Calculated properties

With r²SCAN, we obtain for Sc3As2S (space group Immm) a highest phonon energy of 35 meV. With r²SCAN, we obtain for Cu7Al (space group Fm-3m) a highest phonon energy of 40 meV. Calculations on Zr3CuO (space group Cmcm) with r²SCAN yield a highest phonon energy of 54 meV. With r²SCAN, we obtain for Mo6AlGe (space group Pm-3) a highest phonon energy of 44 meV.